| formula | space group | functional | result |
|---|---|---|---|
| KLaHf2S6 | P4/mmm | MACE-MPA-0 (machine-learned potential) | unit cell volume 241.7 Å³; number of atoms in the cell 10 |
| InPo | P63/mmc | r2SCAN+rVV10 | unit cell volume 305.1 Å³; number of atoms in the cell 8 |
| NiY | P6_3/mmc | HSE06 | unit cell volume 83.10 Å³; number of formula units Z 2 |
| GeLi2SSe2 | Imm2 | PBEsol | unit cell volume 262.1 Å³; number of atoms in the cell 12; volume per atom 21.84 Å³ |